Bi2SeS2 (R-3m)
functional: r²SCAN+D4
net magnetic moment: 0.00 μB/formula unit

triclinic Ga₇Ag₈GdO₈S₈ (P1)
functional: r2SCAN meta-GGA
remark: the magnetic order is undecided
net magnetic moment: 7.00 μB per formula unit

orthorhombic Cu₆Pd₅Mn (Immm)
functional: r2SCAN meta-GGA
magnetic moment: 0.00 μB per formula unit

tetragonal Al₂MgGeSb₄ (I4̄2m)
functional: r²SCAN+rVV10
total magnetic moment per formula unit: 0.00 μB